Simulation summary

formula & space group & functional & result \\
\hline
RhBi$_2$ & P$\bar{1}$ & r2SCAN+rVV10 & unit-cell volume (12 atoms) 305.2 Å³ \\
hexagonal LaCl$_3$ & - & r2SCAN0 & unit-cell volume (8 atoms) 215.0 Å³ \\
LiRuO$_3$ & R$\bar{3}$ & r²SCAN & conventional cell volume (hexagonal axes) 315.7 Å³; number of formula units Z 6 \\
Mn2SbO5 & P-1 & PBE+U & volume of the conventional unit cell (16 atoms) 214.2 Å³ \\
Ca$_6$Se$_3$S$_2$ & C2/m & r²SCAN & conventional cell volume 589.7 Å³; number of formula units Z 2 \\
Dy$_2$Zn$_{17}$ & R$\bar{3}$m & r²SCAN & cell volume V (hexagonal axes) 876.7 Å³; number of atoms in the cell 57 \\
Al$_4$P$_3$As & Cm & GGA-PBEsol & unit-cell volume 336.2 Å³; number of formula units Z 2 \\
InPO4 & C2221 & r²SCAN & volume of the conventional unit cell 322.8 Å³; number of atoms in the cell 24; volume per atom 13.45 Å³ \\
Ag$_6$AuF$_{12}$ & P$\bar{1}$ & r²SCAN & cell volume V 289.4 Å³; number of atoms in the cell 19; volume per atom 15.23 Å³ \\
Ca$_3$FeN$_3$ & Cmcm & GGA-PBEsol & cell volume V 410.3 Å³; number of atoms in the cell 28; volume per atom 14.65 Å³ \\
Sr$_2$H$_2$O$_2$ClBr & P3m1 & r²SCAN & unit cell volume (Z = 1) 154.9 Å³; volume per atom 19.37 Å³ \\
Mo2CSi & Pmm2 & r²SCAN & unit-cell volume (4 atoms) 51.34 Å³; volume per atom 12.83 Å³ \\
Pd$_7$AuAl$_8$ & Cm & r²SCAN & unit cell volume (Z = 2) 496.4 Å³; volume per atom 15.51 Å³ \\
ordered Sn$_{0.5}$Si$_{0.5}$O$_2$ & P2$_1$ & PET-MAD-S 1.6 (machine-learned potential) & unit cell volume 174.9 Å³; number of atoms in the cell 12; volume per atom 14.57 Å³ \\
RbPbSnTe$_2$Cl & Pmn2$_1$ & HSE06 & cell volume 430.9 Å³; number of atoms in the cell 12 \\
In$_5$AlN$_3$As$_3$ & P3m1 & GGA-PBEsol & volume of the conventional unit cell 244.5 Å³; number of formula units Z 1 \\
Cd$_8$Zn$_2$SeS$_7$Te$_2$ & C2 & r²SCAN & unit-cell volume 1050 Å³; number of formula units Z 2 \\
GeTiO$_4$ & Pmn2$_1$ & SevenNet-l3i5 (machine-learned potential) & unit cell volume 122.8 Å³; number of formula units Z 2 \\
Ba$_4$Nb$_3$O$_{12}$ & P6$_3$mc & r²SCAN & unit-cell volume (38 atoms) 565.8 Å³ \\
TiZn & P4/mmm & OFR2 & unit cell volume 29.90 Å³; number of formula units Z 1 \\
stannite Cu$_2$HgSiTe$_4$ & - & GGA-PBEsol & volume of the conventional unit cell (16 atoms) 436.8 Å³ \\
La$_2$Pt$_2$SbP & P3m1 & GGA-PBEsol & unit cell volume 136.3 Å³; number of formula units Z 1 \\
Zn$_2$BiS & R$\bar{3}$m & r²SCAN & unit cell volume (hexagonal axes, Z = 3) 243.9 Å³ \\
CdAlSbTe & Pmm2 & r2SCAN+rVV10 & cell volume V 126.9 Å³; number of formula units Z 1 \\
ordered CuIn$_{0.5}$Ga$_{0.5}$O$_2$ & P$\bar{3}$m1 & rev-vdW-DF2+U & unit-cell volume 100.2 Å³; number of atoms in the cell 8; volume per atom 12.53 Å³ \\
Zn$_2$SeTe & Pmmn & OFR2 & unit cell volume 164.3 Å³; number of formula units Z 2 \\
Pt$_2$MnAl & P4/mmm & r²SCAN & unit cell volume (4 atoms) 58.04 Å³ \\
cubic K$_3$Bi & - & GGA-PBE & unit cell volume (Z = 4) 664.6 Å³; volume per atom 41.54 Å³ \\
CaPtGe & Pnma & r²SCAN & unit cell volume (12 atoms) 235.3 Å³ \\
CuCl & Fm$\bar{3}$m & GGA-PBEsol & conventional cell volume (8 atoms) 126.2 Å³ \\
PtSeTe & P3m1 & GGA-PBE & cell volume 70.61 Å³; number of formula units Z 1 \\
NbIr3Si2 & P4/mmm & GGA-PBEsol & unit cell volume 82.96 Å³; number of atoms in the cell 6 \\